Calculated properties

YURh4B4C2 (space group Cmmm) by GGA-PBEsol => volume of the unit cell (Z = 2) 286.5 Å³
BSi₂As (space group I4̄2d) by HSE => cell volume (Z = 4) 257.7 Å³